Calculated properties

Mn2VGe (space group Fm-3m) was studied in r2SCAN, where its volume equals 13.9 Å³ per atom.

Cr$_2$Hf$_2$C$_3$ (space group R3m) was studied in r2SCAN, where its volume equals 11.4 Å³ per atom.